Within DFT (r2SCAN), Ti2Rh5Si (space group Pbam) is found to have a worst-axis ρ0λ of 41.2 ×10⁻¹⁶ Ω m². Within r2SCAN+rVV10, TaAt4 (space group C2/m) is found to have a formation energy relative to the convex hull of 26 meV per atom, a crystallographic density Dx of 8.70 g/cm^3, a formation energy E_f calculated with spin–orbit coupling (SOC) of -0.135 eV atom⁻¹ and a density of states at the Fermi energy including spin-orbit interaction of 0.25 per eV per atom. The neutral V_Ag defect (site 1 of 2) in Ag2CdGeTe4 (space group I-4, no. 82) (supercell size: 32 atoms) was studied in hybrid DFT (HSE06), where its calculated largest spacing between adjacent energy levels near the Fermi level equals 0.908 eV and its calculated energy gap between occupied and unoccupied states equals 0.000 eV. CsAu2P (space group I4_1/amd, no. 141) was studied in SOGGA11 (remark: doubtful), where its hole conductivity effective mass (directional harmonic mean) equals 0.736 m0. Mo2B on c-BN(001) was studied in r2SCAN with HSE06 band edges (remark: this method failed its lab check), where its n-type SBH equals 3.25 eV and its p-type SBH equals 2.53 eV. MgY3C (space group Pm-3m) was studied in r2SCAN+D3(BJ)-ATM, where its density of states within about 0.4 eV of the Fermi energy equals 0.909 states/eV per atom. FeGaF5 (space group Immm, no. 71) was studied in r2SCAN+U shifted to the HSE06 gap, where its photon energy at which the direct absorption coefficient reaches 1 μm⁻¹ equals 6.43 eV, its calculated absorption onset relative to the band gap equals 2.65 eV, its photon energy at which the direct absorption coefficient reaches 10 μm⁻¹ equals 7.80 eV, its α at 589 nm (direct transitions only) equals 0.00 per μm and its ideal PCE at 0.5 μm absorber thickness (direct transitions only) equals 0.0 %. Within r2SCAN with HSE06's shift, amorphous 19In2O3-35.7ZnO-27.4ZrO2-17.9HfO2 (mol%) (remark: a learned potential made the glass) is found to have a refractive index (633 nm) of 2.101. MnRuSn4 (space group I4/mcm, no. 140) was studied in DFT (r2SCAN), where its worst-axis ρ0λ equals 123 ×10⁻¹⁶ Ω m². Within r2SCAN+U+rVV10, Tl5Ti2Cl12 (space group C2, no. 5) is found to have a mean atomic volume of 27.9 Å^3/atom. Within r2SCAN+rVV10, NaLiReBr6 (space group P-31c, no. 163) is found to have a ΘCW of -57 K. WSeS (space group P-3m1, no. 164) was studied in HSE06 with spin–orbit coupling, where its intrinsic Seebeck coefficient along the a axis at 900 K equals -81 uV/K and its intrinsic Seebeck coefficient along the c axis at 900 K equals -494 uV/K. Within BEEF-vdW, the neutral V_Ge defect (8-fold site) in BaMg4Ge3 (space group P4/mmm, no. 123) (supercell size: 32 atoms) is found to have a density of states within about 0.4 eV of the Fermi energy of 0.258 states/eV per atom. Within DFT (r2SCAN), ordered Ba0.5Sr0.5RuGe (space group P4mm, no. 99) is found to have a number of electrons in occupied 4p states per Ge atom of 3.1 and a Ge 4p-band center vs. EF (occupied states) of -2.90 eV. V6RuRh5 (space group P2/m, no. 10) was studied in DFT (r2SCAN), where its EFG tensor eigenvalue Vzz for Ru equals -2.66 ×10²¹ V/m², its ηQ(Ru) equals 0.88, its modulus of the ruthenium nuclear quadrupole coupling e²Qq/h equals 29.6 MHz and its highest zero-field quadrupole resonance frequency of the Ru nuclei equals 7.99 MHz. ScPdCu (space group I4mm) was studied in DFT (r2SCAN), where its absorption cross section per unit volume of a small sphere in water from 400 to 700 nm equals 15 μm²/μm³ and its absorption cross section per unit volume of a small sphere in water from 700 to 1350 nm equals 9.9 μm²/μm³.